CuLaSi3 (I4mm); PBEsol; formation energy: -0.50 eV per atom
Pt2IrRuLa8 (P2/m); r²SCAN; formation energy: -0.67 eV per atom
Ir7Cr3 (C2/m); r²SCAN; formation energy: -0.24 eV per atom
AuPt2La2 (P4/mbm); r²SCAN; formation energy: -1.14 eV per atom
ordered Zr0.25Ti0.75C (Pm-3m); HSE06; formation energy: -0.93 eV per atom
CoFe7 (Cmmm); r²SCAN; formation energy: -0.07 eV per atom
TaMgLaCaO6 (Pc); HSE06; formation energy: -3.22 eV per atom
InAg5 (C2/m); r²SCAN; formation energy: -0.04 eV per atom
C14H6CrO6S (P-1); r2SCAN+rVV10; formation energy: -0.33 eV per atom
Pd5In (P-62m); PBEsol; formation energy: -0.31 eV per atom
Al9O (P3m1); r2SCAN+rVV10; formation energy: -0.46 eV per atom
ZnNi6Sc12 (Im-3); r²SCAN; formation energy: -0.32 eV per atom
Hf2La2O5Te2 (I4/mmm); r2SCAN+rVV10; formation energy: -3.19 eV per atom
LiSi2B (P4_2/nmc); PBEsol; formation energy: -0.17 eV per atom
Ba2SrZn3In9 (Fmm2); PBEsol; formation energy: -0.37 eV per atom
Co3YGeB (P6/mmm); r²SCAN; formation energy: -0.42 eV per atom
CsNaSn2Sb2 (P-3m1); LAK (remark: doubtful: it includes the strain energy of another functional's geometry); formation energy: -0.22 eV per atom
NaLiAlTi(PO4)3 (C2); r²SCAN; formation energy: -2.74 eV per atom
Cu2BS3 (Cmc21); r²SCAN; formation energy: -0.40 eV per atom
antimony triselenide (Cmce); SCAN; formation energy: -0.23 eV per atom [experimental value: Sb2Se3 (Pnma): formation enthalpy = -128.7 kJ/mol, or -0.2668 eV/atom (298.15 K, weighted average of two determinations, calorimetry)]
VNi3SeS3 (R3m); r²SCAN; formation energy: -0.67 eV per atom
C15H15NO6S (P-1); r2SCAN+rVV10; formation energy: -0.31 eV per atom
Zn27Li4TeO32 (P-4); r²SCAN; formation energy: -1.60 eV per atom
Zr2IrSi2 (Immm); r²SCAN; formation energy: -1.08 eV per atom
PtC6N4H12Cl2 (P-1); r2SCAN+rVV10; formation energy: -0.13 eV per atom
PuNa3Cl8 (P2); r2SCAN+rVV10; formation energy: -1.89 eV per atom
LuYF6 (Fm-3m); PBEsol; formation energy: -4.05 eV per atom
SrGaAlTe2S2 (Pnc2); r2SCAN+D3(BJ)-ATM; formation energy: -1.22 eV per atom
InSc2N3 (Pmmm); PET-OMat-S (machine-learned potential); formation energy: -1.19 eV per atom
Ir2TaTi5 (P-4m2); PBEsol; formation energy: -0.58 eV per atom
Zn2HgBeTe4 (P-4m2); r2SCAN+D4 (remark: doubtful: it includes the strain energy of another functional's geometry); formation energy: -0.41 eV per atom
Tm4RuCd3 (P4/mmm); r²SCAN; formation energy: -0.43 eV per atom